Calculated properties

LaLuCo$_{2}$Si$_{2}$ (Imma) was studied in r²SCAN (remark: doubtful: the cell and its end members may not have kept one structure), where its energy of mixing from LaCoSi and LuCoSi in the P4/nmm structure equals 30.64 meV/atom.